SevenNet-l3i5 (machine-learned potential) gives MnZnS2 in P3m1 (remark: not the ground state) a unit cell volume (4 atoms) of 85.07 Å³. r²SCAN+rVV10 predicts that Ba4PN in P2/m has a unit cell volume of 252.2 Å³ and a number of atoms in the cell of 6. DFT-LDA gives hexagonal bismuth vanadium selenide BiVSe₄ in P6̄m2 (remark: doubtful: the cell isn't fully relaxed) a unit cell volume (Z = 1) of 134.4 Å³ and a volume per atom of 22.40 Å³. DFT-LDA gives anatase-type ZrO₂ a unit cell volume of 167.8 Å³ and a number of atoms in the cell of 12. GGA-PBEsol gives tetragonal Sc₅Ru₄Pt intermetallic in P4/mmm a unit cell volume (10 atoms) of 161.1 Å³. HSE06+D3 predicts that AuBO2 in C2/c has a unit cell volume of 214.4 Å³, a number of formula units Z of 4 and a volume per atom of 13.40 Å³. r²SCAN+rVV10 predicts that monoclinic Be1 F1 H1 in C2/m has a unit cell volume (Z = 12) of 379.8 Å³ and a volume per atom of 10.55 Å³. r²SCAN predicts that orthorhombic vanadium carbide V₃C in C222₁ has a unit cell volume of 186.1 Å³, a number of formula units Z of 4 and a volume per atom of 11.63 Å³. r²SCAN gives CaAuSF in Cmme a unit cell volume of 284.8 Å³ and a number of atoms in the cell of 16. r²SCAN predicts that orthorhombic yttrium zinc germanide Y₂Zn₃Ge in Pmc2₁ has a unit cell volume (Z = 2) of 238.0 Å³ and a volume per atom of 19.83 Å³. MACE-MPA-0 (machine-learned potential) gives tetragonal strontium ruthenium zirconium oxide Sr₂RuZrO₆ in P4/mmm a unit cell volume (Z = 1) of 137.8 Å³. PBEsol, at 300 K with vibrations, on the crystal relaxed again in that gives cubic sodium iodide NaI in Fm3̄m a unit cell volume of 273.6 Å³, a number of atoms in the cell of 8 and a volume per atom of 34.20 Å³. r²SCAN+D4 gives rhombohedral Cl1 Te1 in R3̄m a unit cell volume (hexagonal axes, Z = 6) of 352.7 Å³. r²SCAN gives Ta2W4CN5 in P3m1 a unit cell volume of 125.0 Å³ and a number of atoms in the cell of 12. GGA-PBEsol gives rhombohedral Al4 Cd1 S1 Sb4 in R3m a unit cell volume (hexagonal axes) of 853.3 Å³ and a number of formula units Z of 3. GGA-PBEsol predicts that monoclinic barium uranium telluride BaUTe₄ in C2/m has a unit cell volume of 781.9 Å³, a number of formula units Z of 4 and a volume per atom of 32.58 Å³. GGA-PBE gives R8 Si a unit cell volume (hexagonal axes, 24 atoms) of 437.0 Å³. GGA-PBEsol predicts that tetragonal lutetium yttrium aluminum oxide LuYAl₂O₆ in P4/mmm has a unit cell volume of 99.19 Å³ and a number of formula units Z of 1. HSE predicts that cubic perovskite LiBaF₃ has a unit cell volume of 63.90 Å³, a number of atoms in the cell of 5 and a volume per atom of 12.78 Å³. r²SCAN+U gives orthorhombic Co1 Cu2 O6 Te1 in I2₁2₁2₁ a unit cell volume of 879.2 Å³ and a number of atoms in the cell of 80. PBE+D3(BJ) gives monoclinic chromium vanadium sulfide CrVS₄ in P2/m a unit cell volume of 96.69 Å³ and a number of formula units Z of 1. r²SCAN predicts that rock-salt NaBr in Fm-3m has a unit cell volume (8 atoms) of 211.0 Å³. DFT-LDA predicts that lonsdaleite (C) in P63/mmc has a unit cell volume (4 atoms) of 22.10 Å³. HSE predicts that tetragonal La₂Rh₄CuBi₃ intermetallic in P4̄m2 has a unit cell volume (Z = 1) of 216.9 Å³. PET-OMat-S (machine-learned potential) predicts that SrNiPdSi in P63mc has a unit cell volume of 160.2 Å³, a number of atoms in the cell of 8 and a volume per atom of 20.03 Å³. GGA-PBEsol gives orthorhombic Pt₃Cu₂Al intermetallic in Cmmm a unit cell volume (24 atoms) of 323.6 Å³ and a volume per atom of 13.48 Å³. r²SCAN+rVV10 predicts that tetragonal Al4 As3 Ga2 Sb3 in I4̄2d has a unit cell volume (Z = 4) of 1230 Å³. HSE predicts that tetragonal Pd₂AgGa intermetallic in I4/mmm has a unit cell volume of 122.1 Å³ and a number of formula units Z of 2. MACE-MPA-0 (machine-learned potential) predicts that orthorhombic lead zirconium titanium oxide Pb₃ZrTi₂O₉ in Cmmm has a unit cell volume of 402.8 Å³, a number of atoms in the cell of 30 and a volume per atom of 13.43 Å³. rev-vdW-DF2 gives triclinic C₄H₂S₄ in P1 a unit cell volume (Z = 1) of 152.1 Å³ and a volume per atom of 15.21 Å³. GFN1-xTB (tight binding) predicts that monoclinic Al1 As1 Ga3 In2 P5 in Cm has a unit cell volume of 558.9 Å³ and a number of formula units Z of 2. r²SCAN predicts that RhSi in Pnma has a unit cell volume (8 atoms) of 109.3 Å³.